We ran PBE on SrCaF4 [P4/mmm] and found that its alloy formation enthalpy from the Fm-3m parent compounds CaF2 and SrF2 is 15.59 meV atom⁻¹.